formula & space group & functional & remark & result \\
\hline
Hf & Fm-3m & GGA-PBEsol & doubtful & unit-cell volume (4 atoms) 86.06 Å³ \\
PtNiGe2 & Pmn21 & SevenNet-0 (machine-learned potential) & - & conventional cell volume (8 atoms) 122.6 Å³; volume per atom 15.33 Å³ \\
Ba3CeRuO6 & R-3c & r²SCAN & - & volume of the conventional unit cell (hexagonal axes) 1080 Å³; number of formula units Z 6 \\
beta-tin(IV) nitride & - & PET-OMAD-S (machine-learned potential) & - & unit cell volume (14 atoms) 232.3 Å³ \\